Simulation summary

When ordered Ga0.75Al0.25Sb0.75As0.25 (space group #6) is calculated with DFT-HSE06, the cell volume V is 219.9 Å³, the number of atoms in the cell is 8 and the volume per atom is 27.48 Å³.

We ran DFT-r2SCAN on ReLu2O4F5 (space group #15) and found that its cell volume V (96 atoms) is 1567 Å³ and its volume per atom is 16.32 Å³.

When Au6PdCoMn (space group #8) is calculated with DFT-r2SCAN, the cell volume V is 295.3 Å³ and the number of atoms in the cell is 18.

We ran PET-OMAD-S (machine-learned potential) on ordered Sn0.5Ge0.5Sb2Se4 (space group #8) and found that its cell volume V (28 atoms) is 753.2 Å³ and its volume per atom is 26.90 Å³.

When Sn4Cu4PdNi7 (space group #47) is calculated with r2SCAN+rVV10, the cell volume V (Z = 1) is 210.1 Å³.

We ran DFT-PBEsol on 2H-Si0.5Ge0.5 and found that its cell volume V (4 atoms) is 84.90 Å³.

We ran DFT-r2SCAN on K2NaP (space group R3m) and found that its cell volume V (hexagonal axes) is 364.6 Å³ and its number of formula units Z is 3.

When GeSb2SeTe3 (space group #160) is calculated with rev-vdW-DF2, the cell volume V (hexagonal axes) is 624.7 Å³, the number of atoms in the cell is 21 and the volume per atom is 29.75 Å³.

We ran PET-MAD-S 1.6 (machine-learned potential) on Zr3Se2 (space group #69) and found that its cell volume V (20 atoms) is 442.4 Å³.

When NbGaBa2O6 (space group #225) is calculated with optB88-vdW, the cell volume V (Z = 4) is 544.7 Å³.

We ran DFT (LDA) on boron nitride (space group #42) and found that its cell volume V (Z = 4) is 70.69 Å³.

When Ni3Mo2NbTi6 (space group #65) is calculated with HISS, the cell volume V is 353.7 Å³ and the number of formula units Z is 2.

When lutetium oxide (space group #63) is calculated with DFT-PBEsol, the cell volume V (Z = 4) is 248.9 Å³.

When spinel zinc indate is calculated with PBE+D3, the cell volume V (Z = 8) is 724.6 Å³ and the volume per atom is 12.94 Å³.

We ran rVV10 on GaPt3Ti2 (space group #123) and found that its cell volume V (Z = 1) is 97.56 Å³.

We ran DFT-PBE on Ba2MnCrO6 (space group P4/mmm) and found that its cell volume V (10 atoms) is 123.6 Å³.

We ran PBE+U on CrVO4-type PVO4 (space group #63) and found that its cell volume V is 271.0 Å³, its number of atoms in the cell is 24 and its volume per atom is 11.29 Å³.

When VSe (space group P63/mmc) is calculated with DFT-PBEsol (remark: not the ground state), the cell volume V (Z = 2) is 66.54 Å³.

We ran DFT-PBE on Y4La2O9 (space group #12) and found that its cell volume V (Z = 2) is 450.6 Å³ and its volume per atom is 15.02 Å³.

When ZrPbAl2O6 (space group #146) is calculated with DFT-PBEsol, the cell volume V (hexagonal axes, Z = 3) is 322.4 Å³.

When potassium yttrium tungstate (space group #12) is calculated with DFT-HSE06, the cell volume V (Z = 4) is 636.5 Å³.

We ran DFT-HSE06 on ordered Cs1.5Rb0.5NiO2 (space group #38) and found that its cell volume V (20 atoms) is 521.4 Å³ and its volume per atom is 26.07 Å³.

We ran DFT-r2SCAN on BaLi2GeSeS3 (space group #8) and found that its cell volume V (Z = 2) is 374.7 Å³ and its volume per atom is 23.42 Å³.

When HfTaC2 (space group #164) is calculated with DFT-PBE, the cell volume V is 49.64 Å³, the number of atoms in the cell is 4 and the volume per atom is 12.41 Å³.

We ran DFT (LDA) on HgZnSSe (space group R3m) and found that its cell volume V (hexagonal axes) is 277.3 Å³, its number of atoms in the cell is 12 and its volume per atom is 23.11 Å³.

When LaSnSe (space group I4/mmm) is calculated with r2SCAN+rVV10, the cell volume V is 338.8 Å³ and the number of atoms in the cell is 12.

When Cu4Au3 (space group #69) is calculated with EAM (force field), the cell volume V is 397.5 Å³ and the number of formula units Z is 4.

When CdSr3O4 (space group #221) is calculated with r2SCAN+SOC, the cell volume V (8 atoms) is 129.8 Å³ and the volume per atom is 16.22 Å³.

We ran SOGGA11 on CsKSe (space group P4/nmm) (remark: doubtful: it relaxed to a cell whose proportions differ from the given one's by over 8%) and found that its cell volume V (Z = 2) is 300.2 Å³.

We ran PET-OMat-S (machine-learned potential) on NiY2Ge (space group #11) and found that its cell volume V (8 atoms) is 174.3 Å³ and its volume per atom is 21.79 Å³.

When Al8Nb3Ti (space group #123) is calculated with DFT-r2SCAN, the cell volume V (24 atoms) is 383.8 Å³.

When OsFeTlO6 (space group #149) is calculated with r2SCAN+U, the cell volume V is 109.1 Å³ and the number of formula units Z is 1.